Computed values

According to r2SCAN, PrAuAl in Pnma has an electron–phonon coupling constant λ of 0.70, a partial λ of the lowest three phonon branches relative to λ_tot of 23 %, a superconducting transition temperature neglecting 4f magnetic moments of 2.9 K, an anisotropic-gap critical temperature with the 4f electrons treated as non-magnetic of 3.1 K, a superconducting transition temperature from the McMillan equation without 4f moments of 3.3 K and a Tc (Allen-Dynes, no 4f moments) of 3.4 K.